DFT results

At the MS2 level, rock-salt RbBr (Fm-3m) shows a cell parameter a of 6.901 Å. In experiments on it, a = 6.889 Å (fcc, 298 K).
At the r²SCAN level, the RbScO₂ (10-11) surface (R-3m, no. 166) shows a surface energy of 0.6 J/m2.